Computed values

chromium titanium oxide Cr2TiO5 (P-1) / r2SCAN+U / cell volume (16 atoms): 163.4 Å³